Task: estimate the GGA-PBEsol result for Sn2Au3Co3 (space group P-6m2).
Answer: volume of the unit cell (Z = 1) 124.7 Å³ and volume per atom 15.59 Å³

Q: What does PBE+D3(BJ) give for Sb2S3 (space group R-3m)?
A: The unit cell volume (hexagonal axes) is 352.8 Å³ and the number of formula units Z is 3.

Task: estimate the r2SCAN+U+rVV10 result for C2H8N2O7V2Zn2 (space group P2_1).
Answer: cell volume (46 atoms) 448.5 Å³

Task: estimate the r2SCAN meta-GGA result for U2K3O7 (space group I4/mmm).
Answer: unit cell volume 406.6 Å³, number of atoms in the cell 24 and volume per atom 16.94 Å³

Q: What does HSEsol give for ordered Sn0.2Si0.2Ge0.6 (space group C2/m)?
A: The unit cell volume (20 atoms) is 476.3 Å³.

Task: estimate the r2SCAN+U result for Fr3MoF8 (space group I-42m).
Answer: conventional cell volume (Z = 2) 484.6 Å³ and volume per atom 20.19 Å³

Q: What does HSE06 hybrid DFT give for ilmenite-type zinc metatitanate?
A: The unit-cell volume (hexagonal axes) is 309.3 Å³ and the number of atoms in the cell is 30.

Task: estimate the GGA-PBEsol result for Sn3AgAu4 (space group Pmm2).
Answer: volume of the unit cell 173.6 Å³, number of formula units Z 1 and volume per atom 21.70 Å³

Task: estimate the PET-MAD-S 1.6+D3(BJ) (machine-learned potential) result for VAg3Se4 (space group P-43m).
Answer: cell volume V 230.4 Å³ and number of atoms in the cell 8

Task: estimate the r2SCAN meta-GGA result for Ba2TiO6Te (space group R3).
Answer: cell volume (hexagonal axes) 455.7 Å³ and number of atoms in the cell 30

Q: What does GGA-PBE give for SrLaAlO4 (strontium lanthanum aluminate) (space group I4mm)?
A: The unit cell volume is 181.6 Å³ and the number of formula units Z is 2.

Q: What does BLYP give for CuAg (space group P6_3/mmc)?
A: The unit-cell volume (4 atoms) is 74.02 Å³.